Formula & Space group & Theory & Density [g/cm3] & E$_{compound}$ − E$_{competing}$ phases [meV/atom] & Crystal binding energy relative to isolated atoms [eV atom⁻¹] \\
\hline
WZrLi$_2$O$_6$ & R3 & r²SCAN & 5.96 & 48 & 6.16 \\